- monoclinic strontium tantalum oxynitride (SrTaO<sub>2</sub>N) (Cc): DFT-r2SCAN C<sub>v</sub>(50 K) 20.5 J/(mol K), C<sub>v</sub>(100 K) 49.5 J/(mol K), C<sub>v</sub>(200 K) 83.0 J/(mol K), C<sub>v</sub>(298 K) 99.5 J/(mol K), C<sub>v</sub>(600 K) 116.5 J/(mol K), C<sub>v</sub>(1000 K) 121.5 J/(mol K)
- orthorhombic Sc<sub>5</sub>TaRh<sub>6</sub> intermetallic (Cmmm): DFT-r2SCAN energy above the convex hull 35 meV per atom, atomization energy per atom 6.01 eV atom⁻¹, electronic density of states at the Fermi level N(E<sub>F</sub>) 0.71 per eV per atom, unrenormalised electronic heat capacity coefficient 19.9 mJ/(mol K²), density ρ 8.57 g/cm^3, heat of formation with spin-orbit effects included -0.947 eV atom⁻¹